First-principles data

Compound & Space group & Case & Functional & Remark & Result \\
\hline
BaIn$_2$Se$_4$ & Fddd & selenium vacancy defect (VSe), Wyckoff site 32h, x = 0.0, y = 0.25, z = 0.66, growth conditions giving the lowest defect formation energy & r²SCAN+rVV10 with HSE06 band edges & further charges may be stable & defect formation energy at the valence band maximum (q = +2) -0.88 eV; defect formation energy at the valence band maximum (q = +1) 0.56 eV; defect formation energy at the valence band maximum (q = 0) 1.40 eV; defect formation energy at the valence band maximum (q = -1) 3.71 eV; defect formation energy at the valence band maximum (q = -2) 6.30 eV \\
monoclinic BaBiO$_3$ & C2/m & bismuth vacancy defect (VBi), 2a position (0, 0, 0), optimal growth conditions for forming this defect & r²SCAN with HSE06 band edges & further charges may be stable & defect formation energy at the valence band maximum (q = -1) 2.01 eV \\
Cd$_7$ZnTe$_8$ & F$\bar{4}$3m & substitutional fluorine on the tellurium site (FTe), at (0.38, 0.38, 0.38), Wyckoff 16e, for the growth condition that minimizes the defect's E$_f$ & r²SCAN+rVV10 with HSE06 band edges & - & defect formation energy at the valence band maximum (q = +1) 0.67 eV; defect formation energy at the valence band maximum (q = 0) 2.19 eV; defect formation energy at the valence band maximum (q = -1) 2.79 eV \\
Ag2GeO3 & P212121 & O vacancy, site 4a at 0.15 0.92 0.96, in equilibrium with the phases into which the crystal would decompose & r²SCAN with HSE06 band edges & further charges may be stable & defect formation energy at the valence band maximum (q = 0) 1.67 eV \\